Simulation summary

According to r2SCAN+rVV10, ordered Hf₀.₅Zr₀.₅S₃ in Pm, no. 6 has a C_V at 50 K of 18.4 J/(mol K), a C_V at 100 K of 47.2 J/(mol K), a C_V at 200 K of 77.6 J/(mol K), a C_V at 298 K of 88.0 J/(mol K), a C_V at 600 K of 96.4 J/(mol K) and a C_V at 1000 K of 98.4 J/(mol K).